Simulation summary

MgMn2F6 [No. 146]; r2SCAN+U; net moment per formula unit 0.00 μB
chalcopyrite-type CuPN2; r2SCAN+rVV10; total magnetic moment 0.00 μB/formula unit
NaScCl4 [P2/m]; HSE06+D3; magnetic moment 0.00 μB/formula unit
VSnS2Se2 [No. 164]; OFR2 (remark: another spin order may be lower); total spin moment 1.04 μB/formula unit
Pd2InGa [No. 14]; DFT-r2SCAN; total spin moment 0.00 μB/formula unit
Mn2InGa [P4/mmm]; TM (remark: another spin order may be lower); net magnetic moment 5.41 μB/formula unit
Ca3CrN3 [No. 63]; DFT-HSE06 (remark: other calculations of this phase find no net moment); total spin moment per formula unit 1.00 μB
MnAuTe4 [No. 10]; r2SCAN+rVV10; net magnetic moment 4.02 μB/formula unit
NaLaTe2 [No. 166]; DFT-r2SCAN; net magnetic moment 0.00 μB/formula unit
LiSi7S [P-3m1]; r2SCAN+rVV10; total magnetic moment per formula unit 0.00 μB
CH2P2Cl4 [C2]; r2SCAN+D4; magnetic moment 0.00 μB/formula unit
LuAuSn [No. 186]; DFT-r2SCAN; net moment 0.00 μB/formula unit
Ti4MoN5 [I4/mmm]; DFT-r2SCAN; total magnetic moment 0.00 μB/formula unit
K3SbS4 [R3m]; DFT-r2SCAN; magnetic moment per formula unit 0.00 μB
BaLaFe3O7 [No. 35]; r2SCAN+U; net moment per formula unit 0.00 μB
Ga2AlGe3As3O18 [No. 102]; r2SCAN+rVV10; net magnetic moment 0.00 μB per formula unit
Fe3TiO5F3 [Pm]; r2SCAN+U; magnetic moment per formula unit 5.00 μB
Mn2Mo3O8 [P63mc]; vdW-DF3-opt2; total spin moment per formula unit 0.00 μB
K3Os4O12 [P4/mmm]; DFT-r2SCAN; net moment 0.00 μB/formula unit
MgIrIn [No. 47]; DFT-r2SCAN; magnetic moment 0.00 μB per formula unit
LaH3 [No. 185]; DFT-r2SCAN; magnetic moment 0.00 μB per formula unit
ZrV2O5 [No. 63]; DFT-HSE06; total magnetic moment 0.00 μB per formula unit
Cs3W2Cl9 [No. 160]; DFT-PBE; magnetic moment 0.00 μB per formula unit
cubic BaFeO3 [Pm-3m]; PW91; total magnetization per formula unit 3.48 μ_B